DFT results

* AuMg4Y5 in P4/mmm: r2SCAN incompressibility 50 GPa
* AcN in P63mc: r2SCAN incompressibility 80 GPa
* Ag3Mg5 in I4/mcm: r2SCAN incompressibility 60 GPa
* β-C2NiO4: r2SCAN+U incompressibility 69 GPa